Calculated properties

NbNi2 (Immm) was studied in r2SCAN, where its total magnetic moment per formula unit equals 0.00 μB.
Mg4P2Te (R3m) was studied in HSE06, where its total magnetic moment per formula unit equals 0.00 μB.
Sc2HfMo (Fm-3m) was studied in PBEsol, where its total magnetic moment per formula unit equals 0.00 μB.
Within r2SCAN+U, Li3Cu4FeO8 (C2/m) is found to have a total magnetic moment per formula unit of 8.98 μB.